GGA-PBEsol predicts that Cu3AlGa2O6 (C2/m) has a ΔEf of -1.65 eV/atom.